Computed values

- B-type Sc2O3 (C2/m), O vacancy, site 4i at 0.03 0 0.66: HSE06 hybrid DFT (remark: further charges may be stable) ε(2+/1+) − E_v 3.73 eV, E_c − ε(2+/1+) 1.50 eV, ε(1+/0) − E_v 4.14 eV, E_c − ε(1+/0) 1.09 eV
- β-WO₃ (Pbcn), F dopant on an O site (FO), 8d site (0.22, 0.49, 0.01): DD-RSH-CAM (remark: further charges may be stable) ε(1+/0) − E_v 3.75 eV, E_c − ε(1+/0) 0.00 eV
- hexagonal tungsten bronze-type AlF₃, interstitial Li atom (Liᵢ): HSE06 hybrid DFT ε(1+/0) − E_v 9.46 eV, E_c − ε(1+/0) 0.79 eV
- CaSr₂BN₃ (P4/mmm), Si dopant on a B site (SiB): r²SCAN with HSE06 band edges (remark: further charges may be stable) ε(0/1-) − E_v 0.48 eV, E_c − ε(0/1-) 1.22 eV, ε(1-/2-) − E_v 1.61 eV, E_c − ε(1-/2-) 0.09 eV
- double perovskite YBa₂SbO₆, Y on the Ba site (YBa): r²SCAN with HSE06 band edges (remark: further charges may be stable) ε(1+/1-) − E_v 4.24 eV, E_c − ε(1+/1-) 1.48 eV, ε(1-/3-) − E_v 4.58 eV, E_c − ε(1-/3-) 1.14 eV
- KBOF₂ (P2₁/c), F on the O site (FO), Wyckoff 4e, x = 0.2, y = 0.14, z = 0.3: r²SCAN with HSE06 band edges ε(1+/1-) − E_v 5.76 eV, E_c − ε(1+/1-) 2.35 eV
- zinc-blende Si₀.₅Ge₀.₅, defect pair of an interstitial F atom and the Ge vacancy (Fᵢ–V_{Ge}), alloy in an ordered configuration: r2SCAN meta-GGA (remark: v_Ge–F_i(+1) can rearrange into a lower defect; v_Ge–F_i can rearrange into a lower defect) ε(1+/1-) − E_v -0.02 eV
- In8As7P (F-43m), P vacancy: DD-RSH-CAM (remark: further charges may be stable) ε(1+/0) − E_v 0.58 eV, E_c − ε(1+/0) 0.00 eV
- ordered Mg₀.₂Cd₀.₈Te (R3m), native Te interstitial (Teᵢ): r²SCAN+rVV10 with HSE06 band edges ε(2+/1+) − E_v 0.10 eV, E_c − ε(2+/1+) 1.68 eV, ε(1+/0) − E_v 0.13 eV, E_c − ε(1+/0) 1.66 eV
- β-TaON, N on the O site (NO): HSE06 hybrid DFT (remark: further charges may be stable) ε(3+/1-) − E_v 1.06 eV, E_c − ε(3+/1-) 2.09 eV
- YAM (Al₂Y₄O₉), native Y interstitial (Yᵢ): DD-RSH-CAM ε(0/1-) − E_v 6.61 eV, E_c − ε(0/1-) 1.09 eV, ε(1-/2-) − E_v 6.91 eV, E_c − ε(1-/2-) 0.79 eV, ε(2-/3-) − E_v 6.93 eV, E_c − ε(2-/3-) 0.77 eV
- MgGa2GeN4 (I-42m), Ge vacancy: HSE06 hybrid DFT (remark: further charges may be stable) ε(2-/3-) − E_v 3.34 eV, E_c − ε(2-/3-) 0.09 eV
- two-layer pseudowollastonite (CaSiO₃), O vacancy (VO), at (0.23, 0.4, 0.39), Wyckoff 8f: DD-RSH-CAM (remark: further charges may be stable) ε(1+/0) − E_v 4.76 eV, E_c − ε(1+/0) 4.16 eV
- 3C-SiC (F-43m), Re dopant on a Si site (ReSi): r²SCAN with HSE06 band edges ε(3+/2+) − E_v 0.08 eV, ε(2+/1+) − E_v 0.48 eV, E_c − ε(2+/1+) 1.75 eV, ε(1+/0) − E_v 2.23 eV, E_c − ε(1+/0) 0.00 eV
- RhGeTe (Pbca), N on Te's site: r²SCAN with HSE06 band edges ε(0/1-) − E_v 0.28 eV, E_c − ε(0/1-) 0.38 eV
- olivine-type Mg₂SiS₄, Mg vacancy (VMg), Wyckoff 4c, x = 0.23, y = 0.25, z = 0.49: HSE06 hybrid DFT ε(0/2-) − E_v 1.20 eV, E_c − ε(0/2-) 2.82 eV